With r2SCAN, we obtain for BiCuF5 (space group C2/c) a unit cell volume (28 atoms) of 432.6 Å³.